DFT results

Formula, Space group, System, Functional, Result
Na4MnTeO6, C2, -, r²SCAN+U, O 2p orbital occupancy per atom 5.2; O 2p-band center vs. VBM (occupied states) -3.24 eV
rhombohedral FeTlCl₆, #148, ↑↑ spin arrangement, BLYP, magnetic moment 0.62 Bohr magnetons per atom
LaTcO5, Cc, -, DFT-r2SCAN, formation energy -2.26 eV/atom
RbCu3Se2, P-3m1, -, r²SCAN+rVV10, absolute value of eQV_zz/h at the copper nucleus 37.8 MHz; maximum copper nuclear quadrupole resonance (NQR) frequency 18.9 MHz; principal component of the electric field gradient at the selenium site 8.58 ×10²¹ V/m²; (Vxx − Vyy)/Vzz at the Se site 0.00